HSE06 run on CeRu2BP (Cmcm, orthorhombic) finished: conventional cell volume = 299.5 Å³, number of formula units Z = 4
r2SCAN run on ScPb2TaO6 (P4/mbm, tetragonal) finished: conventional cell volume = 268.9 Å³, number of formula units Z = 2, volume per atom = 13.45 Å³
MACE-MPA-0 (machine-learned potential) run on CaPdAl6 (P4/mmm, tetragonal) finished: conventional cell volume (8 atoms) = 155.6 Å³, volume per atom = 19.45 Å³
HISS run on Pt2AgIn4 (R-3m, rhombohedral) finished: conventional cell volume (hexagonal axes) = 462.8 Å³, number of formula units Z = 3
PET-MAD-S 1.6 (machine-learned potential) run on PtAu4Zn4 (I4/mmm, tetragonal) finished: conventional cell volume (18 atoms) = 282.5 Å³
PET-OMat-S (machine-learned potential) run on GdCu4In (F-43m, cubic) finished: conventional cell volume (24 atoms) = 383.5 Å³, volume per atom = 15.98 Å³
r2SCAN run on Pb5Hf3Ti2O15 (Cm, monoclinic) finished: conventional cell volume = 684.5 Å³, number of formula units Z = 2
r2SCAN+rVV10 run on CsRb3Ag2Bi2 (Pm, monoclinic) finished: conventional cell volume = 316.2 Å³, number of formula units Z = 1
PBEsol run on MoFe2InN (P4/mmm, tetragonal) finished: conventional cell volume (Z = 1) = 61.85 Å³, volume per atom = 12.37 Å³
r2SCAN run on NiRh6Pd (C2/m, monoclinic) finished: conventional cell volume (16 atoms) = 217.0 Å³
rVV10 run on GaAlPSb (R3m, rhombohedral) finished: conventional cell volume (hexagonal axes) = 308.8 Å³, number of atoms in the cell = 12
r2SCAN run on La5AcN6 (C2/m) finished: conventional cell volume = 457.9 Å³, number of formula units Z = 2
r2SCAN+SOC run on YHf2N3 (P-3m1, trigonal) finished: conventional cell volume = 74.46 Å³, number of atoms in the cell = 6
GFN1-xTB (tight binding) run on Ga4AlN5 (I-4m2, tetragonal) finished: conventional cell volume = 255.9 Å³, number of atoms in the cell = 20
PET-MAD-S 1.6 (machine-learned potential) run on CdZn3S4 (P3m1) finished: conventional cell volume (8 atoms) = 167.6 Å³
PET-MAD-S 1.6+D3(BJ) (machine-learned potential) run on In2SeS (P3m1, trigonal) finished: conventional cell volume (16 atoms) = 443.2 Å³
PBE run on CaNi2Pt (R-3m, rhombohedral) finished: conventional cell volume (hexagonal axes) = 577.8 Å³, number of atoms in the cell = 36
PBEsol run on Y3ScIn4Ga4N12 (P3m1, trigonal) finished: conventional cell volume (24 atoms) = 284.2 Å³
HISS run on SnSi4GeC4 (Cm, monoclinic) finished: conventional cell volume = 256.7 Å³, number of formula units Z = 2
PET-OMAD-S+D3(BJ) (machine-learned potential) run on Hf3Se2S4 (P-1, triclinic) finished: conventional cell volume (9 atoms) = 190.1 Å³
PET-OMat-S (machine-learned potential) run on ZrOsFeSn (P-43m) finished: conventional cell volume (Z = 4) = 260.7 Å³
r2SCAN run on Y3Al2Ge4 (P-1, triclinic) finished: conventional cell volume (Z = 1) = 187.0 Å³
r2SCAN run on CaGa2Ge (Pnma, orthorhombic) finished: conventional cell volume = 339.5 Å³, number of formula units Z = 4, volume per atom = 21.22 Å³
PBE0 run on BaNd2ZnO5 (I4/mcm, tetragonal) finished: conventional cell volume = 528.5 Å³, number of formula units Z = 4